First-principles data

r2SCAN predicts that HfWN2 in Pnma has a unit cell volume (16 atoms) of 174.1 Å³.
r2SCAN+U gives hexagonal VCsF3 in P6_3/mmc a unit cell volume (10 atoms) of 183.7 Å³.
PBEsol predicts that tetragonal TiHfPb2O6 in P4mm has a unit cell volume of 132.6 Å³ and a number of formula units Z of 1.
r2SCAN predicts that Ba2SnNbO6 in Fm-3m has a unit cell volume (40 atoms) of 597.9 Å³.